| Compound | Space group | System | Theory | Remark | Result | measured |
|---|---|---|---|---|---|---|
| Ag2In | Cmcm | +1.5% biaxial strain in the (001) plane | HSE | - | calculated VBM–CBM gap 0.0 eV | - |
| Ba2AuP | R-3m | (11-20) face, 4.6 Å thick film | HSEsol+SOC | - | calculated VBM–CBM gap 1.6 eV | - |
| C12H12NO2P | P2_1 | - | r2SCAN+rVV10 | - | C11 43.4 GPa; C12 1.9 GPa; C13 -1.5 GPa; C22 27.3 GPa; C23 4.5 GPa; C33 27.0 GPa | - |
| K2PdS2 | Immm | - | GW (G0W0 from r2SCAN) | - | calculated VBM–CBM gap 2.5 eV | - |
| Tl2Cu3RuF12 | C2/m | - | r2SCAN shifted to the HSE06 gap | - | static refractive index n(0) 1.68; high-frequency dielectric constant ε∞ 2.84; refractive index at 589 nm 1.74; long-wavelength birefringence 0.039; birefringence at 589 nm 0.035; energy at which direct absorption first reaches 1 per micrometre 2.57 eV | - |
| MnAl2Se2S2 | C2 | (12-1) face, terminated by MnAl2Se2S2 over MnAl2Se2S2, from the bulk band edges | HSE | - | surface ionization potential 7.1 eV | - |
| BaCu2Te2 | Pnma | at a temperature of 300 K | r2SCAN+rVV10 | - | κL along a 0.36 W m⁻¹ K⁻¹; b-direction phonon thermal conductivity kph 0.63 W m⁻¹ K⁻¹; phonon thermal conductivity parallel to c 0.49 W m⁻¹ K⁻¹ | thermal conductivity = 2.3 W/(m K) (α-BaCu2S2 type, 300 K, as-prepared, degenerate semiconductor) |
| AlAsO4·H2O | P-1 | - | r²SCAN | - | crystallographic density Dx 3.70 g/cm3; energy relative to competing phases 5 meV per atom; E_coh 4.60 eV per atom | - |
| ZrTi2Fe2Rh3Sn3 | P3m1 | - | r2SCAN+DMFT at 600 K with a fixed double counting | - | magnetic-ion share of the DMFT DOS at the gap edge where that share is smaller (0 if gapless or if a wide band sets the gap) 0.00 % | - |
| ZnIn2Se2S2 | P1 | electron transport | r2SCAN with spin–orbit coupling | - | Seebeck coefficient (1e+18 cm⁻³ doping, 300 K) -279 μV/K; Seebeck coefficient (1e+19 cm⁻³ doping, 300 K) -110 μV/K; Seebeck coefficient (1e+20 cm⁻³ doping, 300 K) -30 μV/K | - |
| ScAu2 | I4/mmm | - | r²SCAN | - | interband contribution to ε2 at 3 eV 9.6; interband contribution to ε2 at 5 eV 11 | - |
| melt-quenched amorphous O0.5556Na0.2222Si0.2222 | - | iron on the silicon site (Fe_Si) | HSE | this method missed its lab check; a learned potential made the glass; HSE06 spreads holes too much in silica; only 3 of 6 sites gave a value; often inside a band | site-to-site standard deviation of the vertical transition level (0 → +1) relative to the valence band maximum 0.16 eV | - |